Computed values

Ga2MgSe2Te2 in P1 by r2SCAN -> cell volume V (Z = 1) 203.9 Å³
K3NaSe4 (potassium sodium selenide) in Immm by r2SCAN+rVV10 -> cell volume V (16 atoms) 513.9 Å³
Ca3CoC3N3 in P6_3/m by r2SCAN -> cell volume V 303.6 Å³, number of atoms in the cell 20
B1 NaF by PBE -> cell volume V (Z = 4) 104.8 Å³, volume per atom 13.10 Å³
Na3ScF6 in R3 by r2SCAN -> cell volume V (hexagonal axes) 402.0 Å³, number of formula units Z 3, volume per atom 13.40 Å³
Mg6MnGa2 in P-62m by SevenNet-0 (machine-learned potential) (remark: not the ground state) -> cell volume V (9 atoms) 176.2 Å³
SbSe2 in C2 by HSE06+D3 -> cell volume V 661.2 Å³, number of atoms in the cell 24, volume per atom 27.55 Å³
IrF4 (iridium fluoride) in Fdd2 by r2SCAN -> cell volume V 512.8 Å³, number of atoms in the cell 40
WO3 (tungsten oxide) in P4/nmm by PBEsol -> cell volume V 111.1 Å³, number of atoms in the cell 8
LiCuGa2O4 (lithium copper gallium oxide) in P-6m2 by WC -> cell volume V 88.18 Å³, number of atoms in the cell 8
Hf3PbC2 (hafnium lead carbide) in P6_3/mmc by r2SCAN -> cell volume V 192.2 Å³, number of formula units Z 2, volume per atom 16.01 Å³
α-PbCsI3 in Pm-3m by PBE+D3 -> cell volume V 256.2 Å³, number of formula units Z 1
V4FeTe4 (vanadium iron telluride) in I4/m by PBEsol -> cell volume V (Z = 2) 347.2 Å³, volume per atom 19.29 Å³
YTiN2 (yttrium titanium nitride) in P6_3/mmc by r2SCAN -> cell volume V (Z = 2) 94.80 Å³, volume per atom 11.85 Å³
InBPSb in Pmm2 by r2SCAN -> cell volume V (8 atoms) 171.3 Å³
NaI2O4F3 in C2/m by r2SCAN -> cell volume V 300.0 Å³, number of atoms in the cell 20, volume per atom 15.00 Å³